DFT results

Calculations on Sc2SeSBr2 (space group Pmm2) with r²SCAN+rVV10 yield a formation energy relative to the convex hull of 11 meV/atom, an atomisation energy per atom of 4.89 eV/atom and a crystal density of 3.85 g/cm3.
Calculations on ZrSe (space group Pnma) with DFT-r2SCAN yield a reflectivity (450 nm) of 40 %, a reflectivity (550 nm) of 44 %, a reflectivity (633 nm) of 45 % and a reflectivity (650 nm) of 45 %.
With DFT-r2SCAN, we obtain for NiTa2Ge (space group P21/m) an imaginary part of the interband dielectric function at 0.5 eV of 56, an imaginary part of the interband dielectric function at 0.75 eV of 36, an imaginary part of the interband dielectric function at 1 eV of 29, an imaginary part of the interband dielectric function at 1.25 eV of 26, an imaginary part of the interband dielectric function at 1.5 eV of 23 and an imaginary part of the interband dielectric function at 2 eV of 18.
With HISS, we obtain for a (10-10)-oriented surface of CuKCl2 (space group R-3m) (9.8 Å slab) a calculated direct band gap of 3.178 eV.
With DFT-HSE06, we obtain for Nb2Hg2O7 pyrochlore a calculated lowest direct bandgap of 2.63 eV, a calculated Eg (with SOC) of 1.97 eV and a calculated Eg^dir (with SOC) of 2.59 eV. When it is measured, the band gap is 1.8 eV.
Calculations on Bi2Ru (space group C2/m) with PBEsol+DMFT yield a calculated band-gap energy of 0.00 eV.
With r²SCAN and r²SCAN+rVV10, we obtain for gamma-SeO2 (remark: signs depend on the cell's orientation) an electronic part of the linear electro-optic coefficient r51 of -1.54 pm/V, an electronic part of the linear electro-optic coefficient r33 of -2.30 pm/V, an electronic part of the linear electro-optic coefficient r13 of -1.10 pm/V, an electronic part of the linear electro-optic coefficient r42 of -0.47 pm/V and an electronic part of the linear electro-optic coefficient r23 of -0.40 pm/V.
With r²SCAN+rVV10 with HSE06 band edges, we obtain for B on the Ge site (BGe) in La2GeI2 (space group R-3m) an acceptor level (0/−1) above Ev of 0.65 eV and an acceptor level (0/−1) below Ec of 0.05 eV.